First-principles data

BaNb$_4$O$_6$ (space group #123), Pb replacing Nb (PbNb) (5-fold site), 1 in every 16 substituted by DFT (PBEsol) -> density of electronic states g(E) within roughly 0.4 eV on either side of the Fermi level 0.245 states/eV per atom
NbFe$_2$Pd (space group #123) by r2SCAN + SOC -> local orbital moment on Nb for spin quantisation along the c axis -0.020 μ_B, local orbital moment on Pd for spin quantisation along the c axis 0.006 μ_B, orbital moment μ$_L$ of Nb for spins parallel to the a axis -0.020 μ_B, orbital moment μ$_L$ of Pd for spins parallel to the a axis 0.003 μ_B
chromite (FeCr$_2$O$_4$) by revPBE -> net spin moment 0.29 Bohr magnetons per atom [expt.: saturation moment per atom 0.12 μB (spinel, 4.2 K, at 10 kOe)]
In2AsP (space group P4/mmm), 3 + 3 superlattice by HSE12 -> calculated band gap E$_g$ 0.00 eV
Au$_4$Hf$_2$Se$_5$S (space group #6) by r2SCAN meta-GGA (remark: doubtful: so small a gap may close between the k-points) -> median photon energy of the optical transitions 3.231 eV
BaIn$_2$Si$_3$O$_{10}$ (space group #11) by r2SCAN meta-GGA -> 11 component of the elastic stiffness tensor in Voigt notation 199 GPa, 12 component of the elastic stiffness tensor in Voigt notation 77.4 GPa, 13 component of the elastic stiffness tensor in Voigt notation 94.4 GPa, 22 component of the elastic stiffness tensor in Voigt notation 178 GPa, 23 component of the elastic stiffness tensor in Voigt notation 76.4 GPa, 33 component of the elastic stiffness tensor in Voigt notation 224 GPa
TlCaUCl$_6$ (space group #163) by r2SCAN+U -> average volume per atom 33.8 Å³/atom
Yb$_2$SnGe$_2$ (space group #127), Zn replacing Ge (ZnGe), 1 in every 12 substituted by r2SCAN meta-GGA -> ΔE$_{sub}$ 0.48 eV
In$_2$Se$_2$S (space group #109), antisite S on the In sublattice (SIn) by DD-RSH-CAM (remark: From another starting structure this defect rearranged the whole cell, so a lower form exists, its energies are upper limits, and its levels may be wrong) -> (0/-) thermodynamic transition level above the valence band edge 1.46 eV, (0/-) thermodynamic transition level below the conduction band edge 1.63 eV
ScAlTe3 (space group Ama2) by r2SCAN+rVV10 -> calculated minimum direct energy gap 0.98 eV, calculated fundamental gap including spin–orbit effects 0.79 eV
Hf$_3$TiAs$_4$ (space group #156), (11-20) surface plane, slab thickness = 5.6 Å by r2SCAN meta-GGA -> surface energy σ 1.55 J m⁻²
SiO$_2$ (space group #14), -0.75% biaxial strain parallel to (100) by PET-OMAD-S (machine-learned potential) -> strain energy 0.209 meV/atom, mean in-plane stress (negative in compression) -0.202 GPa
VW$_5$Cr$_4$ (space group #123) by r2SCAN meta-GGA -> real part of the relative permittivity at 633 nm 5.5, imaginary part of the dielectric function at 633 nm 29
LuScCu$_2$O$_2$Se$_2$ (space group #99), uniaxial [110] strain of -4.5% by r2SCAN meta-GGA -> threshold energy for strong absorption (10 per micrometer) 2.414 eV, reflectance (589 nm) 28.83 %, optical constant n at 589 nm 3.313, optical constant n at 193 nm 2.638, absorption index k at 193 nm 2.106
CoPdSb4 (space group P2/m) by r2SCAN meta-GGA -> bulk modulus B$_0$ 100 GPa
Pt (111) deposited on TiO$_2$ (001) (anatase structure) by r2SCAN+rVV10 (remark: this method failed a lab check: a work of adhesion's change between two substrates) -> W$_{sep}$ 1.24 J m⁻², work of adhesion (capped at twice the metal surface energy) 1.24 J m⁻², contact angle (CA) 114 °
RbLiSnCl$_6$ (space group #149), +0.8% biaxial strain parallel to (0001) by DD-r2SCANH -> calculated lowest direct bandgap 6.763 eV
Y2CoRhGa (space group Imm2) by r2SCAN meta-GGA -> net spin moment 0.21 Bohr magnetons per atom
BaGe on SiGe(110) by r2SCAN with HSE06 band edges -> E$_c$ − E$_F$ at the interface 0.802 eV, E$_F$ − E$_v$ at the interface 0.232 eV
Ba3CdTa2O9 (space group P-3m1), Ni on Ta's site, in the growth that favours it most by r2SCAN with HSE06 band edges -> defect formation energy at the valence band maximum (q = +1) 0.61 eV, defect formation energy at the valence band maximum (q = -1) 3.01 eV, defect formation energy at the valence band maximum (q = -2) 5.52 eV, defect formation energy at the valence band maximum (q = -3) 8.14 eV
SrCa3Cu (space group P21/m) by r2SCAN meta-GGA -> Cu quadrupolar coupling magnitude 14.6 MHz, Cu NQR frequency ν$_{NQR}$ (highest line) 7.89 MHz
AuRuF$_6$ (space group #12) by r2SCAN + SOC -> μ$_{orb}$ of Ru (spins ∥ b) -0.023 μ_B
Cs3PdH5 (space group P4/mbm) by r2SCAN meta-GGA -> conduction-band effective mass 0.91 mₑ
C6Br4O6Ru2 (space group C2/m), at 1 GPa by HSE06+D3(BJ) -> lowest q = 0 optical phonon frequency ν$_{opt}$ (minus sign if imaginary) 34.66 cm^-1